Simulation summary

According to DFT-r2SCAN, tetragonal Cd2AsI (space group I-42d) has a crystal density of 5.20 g/cm³ and a cohesive energy Ec of 1.96 eV per atom. At the DFT-r2SCAN level, monoclinic Ni3Ag6InSb (space group Cm) (-1% axial strain in the [010] direction) shows a maximum first-shell bond length around nickel of 3.005 angstrom. At the r²SCAN shifted to the HSE06 gap level, K2(H2O2)(C2O4) (space group C2/c) shows a refractive index at 589 nm at 35° to the c axis of 1.52, a refractive index along the b axis at 589 nm of 1.56 and a 589 nm refractive index along an indicatrix axis inclined at 18° to a of 1.59. According to DFT-r2SCAN, tetragonal Al2SiSe (space group I-42d) has a crystal density of 2.85 g/cm³, an energy relative to the most stable decomposition products of 71 meV per atom and a cohesive energy Ec of 3.96 eV per atom. According to r²SCAN+rVV10 with HSE06 band edges, the V_Mg defect in trigonal BaMg2P2 (space group P-3m1) has an emission bandwidth at 300 K for electron capture by a center of charge -1 of 0.31 eV. According to DFT-HSE06, trigonal PtCu2Al2(11-20) (space group P3m1) (thickness t = 6.1 Å) has a D(E) averaged from about 0.2 eV below to about 0.2 eV above EF of 0.345 states/eV per atom. At the DFT-r2SCAN level, Sr2PtZn3Sn4 (space group P-4m2) shows a Pt 5d electron count per atom (filled states) of 9.2, a Pt 5d-band center vs. EF (occupied states) of -3.14 eV, a Zn 3d electron count per atom (filled states) of 10, a Zn 3d-band center vs. EF (occupied states) of -7.75 eV, a Sn 5s electron count per atom (filled states) of 1.7 and a Sn 5s-band center vs. EF (occupied states) of -7.51 eV. At the DFT-r2SCAN level, NaLa(SO4)2 (space group P-1) shows a ΔEf of -2.3 eV per atom. According to DFT-r2SCAN, Zr3RhPt2ZnAl2 (space group Amm2) has an unscreened free-electron (Drude) plasma energy of 3.54 eV, a smallest principal Drude plasma energy ħω_p of 2.09 eV, a lowest-energy plasmon of 16.01 eV, a solar absorptance of an opaque sample of 45 %, a T_lum (film thickness 10 nm) of 19 % and a spectral extent of optical hyperbolicity of 0.00 eV. According to DFT-r2SCAN, hexagonal Y2Ni3Si (space group P63/mmc) has a dNN(Ni–Si) of 2.47 angstrom and a dNN(Y–Ni) of 2.88 angstrom. According to r²SCAN+rVV10, tetragonal Ba4TaP4 (space group P42/nmc) has a net spin magnetic moment including spin–orbit interaction of 0.93 μB per formula unit. At the DFT-r2SCAN level, orthorhombic Hf5ZrCo6 (space group Immm) shows an avg. Bader charge (Hf) of 1.37 e, an avg. Bader charge (Zr) of 1.40 e and an avg. Bader charge (Co) of -1.37 e.